Simulation summary

| crystal | symmetry | theory | remark | magnetic moment [μB/formula unit] |
|---|---|---|---|---|
| Pd3FeZn2 | P4/mmm | MS-B86bl | other calculations of this phase find no net moment | 3.62 |
| MnFeS3 | P21/m, No. 11 | HSEsol | other calculations of this phase find no net moment | 5.0 |
| CaTa2O6 | Pmc21, No. 26 | r2SCAN | - | 0.00 |
| CaRhSi3 | I4mm | r2SCAN | - | 0.00 |
| NiFe | R-3m | PBE | - | 3.17 |
| Ra4OF6 | P42/nmc, No. 137 | r2SCAN | - | 0.00 |
| Mn6FeGaO2 | Fm-3m, No. 225 | vdW-DF-cx | another spin order may be lower | 18.74 |
| Heusler-type Mn3Si | - | rSCAN | - | 2.97 |
| Na2OsVO6 | C2/m, No. 12 | HSE06 | - | 0.00 |
| ZnAlSbTe | R3m, No. 160 | HSE06+D3 | - | 0.00 |
| Ca4PtGa12 | Im-3m | r2SCAN | - | 0.00 |
| Mn5O4 | C222 | r2SCAN | - | 0.00 |
| Mg8Rh2Pt3Sn3 | Pm-3m, No. 221 | r2SCAN | - | 0.00 |
| Rb2CuSbBr6 | Fm-3m, No. 225 | HSEsol | - | 0.00 |
| MnFeCo3Pt3 | R-3m, No. 166 | r2SCAN | another spin order may be lower | 13.05 |
| Ru4ZnSi3 | Im-3m, No. 229 | r2SCAN | - | 0.00 |